Calculations on Sn3TeSe2 (Immm) with r2SCAN+rVV10 yield an interband contribution to ε2 at 0.5 eV of 17, an interband contribution to ε2 at 0.75 eV of 18, an interband contribution to ε2 at 1 eV of 31, an interband contribution to ε2 at 1.25 eV of 38, an interband contribution to ε2 at 1.5 eV of 45 and an interband contribution to ε2 at 2 eV of 47.
With r²SCAN, we obtain for ScNbGa (P4/nmm) a Ga 4p electron count per atom (filled states) of 2.6 and a Ga 4p-band center vs. EF (occupied states) of -1.91 eV.
With DD-RSH-CAM, we obtain for a Zr interstitial in Sr2Zr7O16 (R-3) a (4+/3+) level relative to the valence band maximum of 4.33 eV, a (4+/3+) level's depth below the conduction band minimum of 2.49 eV, a (3+/2+) level relative to the valence band maximum of 4.49 eV, a (3+/2+) level's depth below the conduction band minimum of 2.33 eV, a (2+/+) level relative to the valence band maximum of 5.11 eV and a (2+/+) level's depth below the conduction band minimum of 1.71 eV.
With HSE, we obtain for Y5Ge2O12 (C2/m) a calculated spin-resolved band gap (one channel) of 5.86 eV.